r2SCAN meta-GGA predicts that Ni9Zn2Ga (P4/mmm) has a field gradient Vzz (Zn) of 0.17 ×10²¹ V/m², a field gradient's asymmetry (Zn) of 0.00, a quadrupole coupling size (Zn) of 0.488 MHz, a highest NQR line (Zn) of 0.147 MHz, a field gradient Vzz (Ga) of -0.35 ×10²¹ V/m² and a field gradient's asymmetry (Ga) of 0.00.
r2SCAN meta-GGA gives Hf₃NbRu₂Zn₂ (I4mm) a formation energy of -0.4 eV per atom.
r2SCAN meta-GGA gives CaSc₂Ag₃ (P4/mmm) a resistivity times mean free path along worst axis of 18.0 ×10⁻¹⁶ Ω m².
r2SCAN+rVV10 with HSE06 band edges predicts that NiSb(10-11)/AgLaOS(001), lattice match 3 (remark: this method failed a lab check: a barrier's change between two metals on one substrate) has an electron barrier of 1.61 eV and a hole barrier of 0.788 eV.
r2SCAN meta-GGA gives Cu₂CdGeSe₂S₂ (C2) (T = 300 K) a lattice thermal conductivity within one 100 nm grain (a) of 1.6 W/(m K), a lattice thermal conductivity within one 100 nm grain (b) of 1.8 W/(m K) and a lattice thermal conductivity within one 100 nm grain (c) of 1.8 W/(m K).
r2SCAN meta-GGA gives YbMoO₄Cl (P-1) a hole mass (along c) of 1.0 m_e and a hole mass (at 16° from a) of 18 m_e.
HSE06 hybrid DFT predicts that Zr_Er in ErMoO₄F (P2₁/c) (remark: further charges may be stable; 4f levels left out) has a transition level above valence band (+1/0) of 4.39 eV and a transition level below conduction band (+1/0) of 0.85 eV.
r2SCAN meta-GGA predicts that an Y₃Cu₂(100) slab (Cmmm) (4.4 Å thick) has a density of states within about 0.2 eV of the Fermi level of 1.291 states/eV per atom.
r2SCAN meta-GGA gives Li₂SrSnS₄ (I-42m) a largest Pockels coefficient of 2.31 pm/V, a largest n3r of 23.4 pm/V and a largest n3r over the permittivity along the field of 2.28 pm/V.
HSE06 + spin-orbit coupling gives p-type conduction in Ca₂BiIrO₈ (Cmmm) a Seebeck coefficient at 900 K (doping 1e+18 per cm³) of 692 μV/K, a Seebeck coefficient at 900 K (doping 1e+19 per cm³) of 570 μV/K, a Seebeck coefficient at 900 K (doping 1e+20 per cm³) of 373 μV/K and a Seebeck coefficient at 900 K (doping 1e+21 per cm³) of 175 μV/K.
r2SCAN+rVV10 predicts that AgCN (R3m) has a gap slope with pressure of -168 meV/GPa, a computed gap slope with log volume of 2.70 eV, a computed least direct gap slope with log volume of 2.69 eV and a hydrostatic bulk modulus of 16.1 GPa.
r2SCAN+rVV10 predicts that MoS₂ (P-6m2) has a formation energy of -1.0 eV per atom. As measured, MoS2 (P63/mmc) has a formation enthalpy of -275 kJ/mol (298 K).
r2SCAN+rVV10 gives a ZrI₂(0001) slab (P6₃/mmc) a surface ionization energy of 3.6 eV.
r2SCAN meta-GGA gives CaRhRuO₆ (P-31c) an electrons per atom (filled shells, Rh 4d) of 6.8, a band centre from the valence band top (filled shells, Rh 4d) of -3.90 eV, an electrons per atom (filled shells, Ru 4d) of 5.5, a band centre from the valence band top (filled shells, Ru 4d) of -4.67 eV, an electrons per atom (filled shells, O 2p) of 4.8 and a band centre from the valence band top (filled shells, O 2p) of -3.59 eV.
r2SCAN meta-GGA predicts that Ti₂GaN (P6₃/mmc) has a formation energy of -1.3 eV per atom.
r2SCAN meta-GGA gives CePtGa (Pnma) a mean Bader charge (Ce) of 1.49 e, a mean Bader charge (Pt) of -1.58 e and a mean Bader charge (Ga) of 0.09 e.
DFT (PBEsol) gives Ga₃Al₂As₄Sb (R3m) a bulk modulus of 65 GPa.
r2SCAN meta-GGA gives CuAl5S8 (F-43m) an elastic constant (C11) of 138 GPa, an elastic constant (C12) of 77.8 GPa and an elastic constant (C44) of 72.1 GPa.
r2SCAN with HSE06 band edges predicts that Caᵢ in beta-Ca₂SiO₄ (P2₁/c) (under the most favorable growth conditions for the defect) has a formation energy with Fermi level in mid gap of 2.63 eV.
r2SCAN meta-GGA predicts that NbSn4S6Se4 (P3m1) has a density of states within about 0.4 eV of the Fermi level of 0.175 states/eV per atom.
r2SCAN meta-GGA predicts that PbHgCdF6 (P-31c) has a computed least direct gap of 3.41 eV and a computed band gap with spin-orbit coupling of 2.78 eV.
r2SCAN meta-GGA predicts that Ni2IrCu2Zn2 (C2/m) has a unscreened plasma energy of free electrons of 4.27 eV, a least unscreened plasma energy over polarisations of 3.43 eV, a lowest plasmon of 14.45 eV, a plasmonic quality −ε1/ε2 at 633 nm of 0.43, a sunlight absorbed by an opaque piece of 34 % and a daylight through a 10 nm film of 21 %.
HSE06 + spin-orbit coupling predicts that p-type conduction in ordered Mg₀.₇₅Zn₀.₂₅O (Cmmm) has a Seebeck coefficient at 900 K (doping 1e+18 per cm³) of 932 μV/K, a Seebeck coefficient at 900 K (doping 1e+19 per cm³) of 734 μV/K, a Seebeck coefficient at 900 K (doping 1e+20 per cm³) of 536 μV/K and a Seebeck coefficient at 900 K (doping 1e+21 per cm³) of 336 μV/K.
PET-OMAD-S (machine-learned potential) gives CdHg₂Zn₂Se₅ (I-4m2) a volume of 26 Å³ per atom.
HSE06 hybrid DFT predicts that BeZnSTe (R3m) (uniaxially strained by -0.8% along [0001]) has a computed smallest direct gap of 1.826 eV.
PET-OMAD-S+D3(BJ) (machine-learned potential) predicts that HfTiPt2Se8 (C2) (remark: without LO-TO splitting) has a highest zone-center phonon frequency of 314 cm⁻¹.
r2SCAN with HSE06 band edges gives V_Ti in Cu₂TiSe₃ (C2/m) (remark: further charges may be stable) a transition level above valence band (0/-1) of 0.03 eV, a transition level below conduction band (0/-1) of 0.81 eV, a transition level above valence band (-1/-2) of 0.10 eV and a transition level below conduction band (-1/-2) of 0.74 eV.
r2SCAN+rVV10 predicts that Cu(NH3)2Br (C2/c) has a bulk modulus of 16 GPa.
r2SCAN meta-GGA gives HfMoGa₆ (P4/mmm) a hydrostatic bulk modulus of 121 GPa.
PBEsol+SOC gives RhCo₃Ni₂Al₆ (I4/mmm) a density of states within about 0.4 eV of the Fermi level of 0.539 states/eV per atom, a largest spin moment on one atom of 0.260 μB and a largest orbital moment on one atom, in size of 0.011 μB.
BEEF-vdW predicts that In₂AlN₂As (P3m1) has an extinction coefficient at 589 nm of 2.422 and an extinction coefficient at 193 nm of 1.365.
r2SCAN+rVV10 predicts that Al₂BiSb (I-42d) has a field gradient Vzz (Al) of 0.32 ×10²¹ V/m², a field gradient's asymmetry (Al) of 1, a quadrupole coupling size (Al) of 1.13 MHz, a highest NQR line (Al) of 0.299 MHz, a field gradient Vzz (Bi) of -0.42 ×10²¹ V/m² and a field gradient's asymmetry (Bi) of 0.00.